Calculated properties

## LuAg2 (I4/mmm)
PET-MAD (a learned potential that was trained on r2SCAN), at its own relaxed structure and not DFT's results
atomic volume: 20 Å^3/atom